First-principles data

Ca3Si2As4 in C2/c was studied in DFT-r2SCAN, where its volume of the conventional unit cell (36 atoms) equals 866.5 Å³ and its volume per atom equals 24.07 Å³. hexagonal MoAl in P63/mmc was studied in DFT (LDA), where its volume of the conventional unit cell equals 59.58 Å³, its number of atoms in the cell equals 4 and its volume per atom equals 14.90 Å³. Within DFT-r2SCAN, rhombohedral GdBi2O4F in R-3m is found to have a volume of the conventional unit cell (hexagonal axes, Z = 3) of 366.2 Å³. Within DFT-PBE, Ba3Ca3Hg4 in Amm2 (remark: doubtful: it relaxed to a cell whose proportions differ from the given one's by over 8%) is found to have a volume of the conventional unit cell of 679.8 Å³, a number of atoms in the cell of 20 and a volume per atom of 33.99 Å³.